Simulation summary

calcium aluminum phosphide Ca₅Al₂P₆ (Pbam, #55), at a temperature of 600 K; DFT-r2SCAN; cubic forces at classical thermal displacements percent of harmonic: 26; four phonon percent of heat carrying phonons scattering: 10; tunnelling percent of conductivity: 19
MgHPO₃·6H₂O (R3, #146); r²SCAN+rVV10; mean Bader charge (Mg): 1.78 e; mean Bader charge (H): 0.55 e; mean Bader charge (P): 3.65 e; mean Bader charge (O): -1.40 e